Calculated properties

ScHfPdCu (space group F-43m) by DFT-r2SCAN -> DOS at the Fermi level 0.68 per eV per atom
Ba$_2$In$_3$Ge$_2$ (space group C2/m) by DFT-r2SCAN -> DOS at the Fermi level 0.38 per eV per atom
SrPtZnGa$_2$ (space group I-4m2) by DFT-r2SCAN -> DOS at the Fermi level 0.46 per eV per atom
Zr4Ru7P6 (space group Im-3m) by DFT-r2SCAN -> DOS at the Fermi level 0.35 per eV per atom
Ti$_5$In$_2$Al (space group I4/mmm) by DFT-r2SCAN -> DOS at the Fermi level 0.83 per eV per atom
SrNi$_4$Sb$_2$ (space group R-3m) by DFT-r2SCAN -> DOS at the Fermi level 0.51 per eV per atom
Y$_2$NiPt$_4$Al$_3$ (space group P-4m2) by DFT-r2SCAN -> DOS at the Fermi level 0.50 per eV per atom
Rh$_2$PdInB (space group P4/mmm) by DFT-r2SCAN -> DOS at the Fermi level 0.098 per eV per atom
SrPd$_3$Zn$_2$ (space group P6/mmm) by DFT-r2SCAN -> DOS at the Fermi level 0.27 per eV per atom
Nb$_6$CrRu (space group I4/mmm) by DFT-r2SCAN -> DOS at the Fermi level 0.62 per eV per atom
La$_4$ScAg$_5$ (space group P4/mmm) by DFT-r2SCAN -> DOS at the Fermi level 0.85 per eV per atom
ScHf$_3$Fe$_8$ (space group R3m) by DFT-r2SCAN -> DOS at the Fermi level 0.50 per eV per atom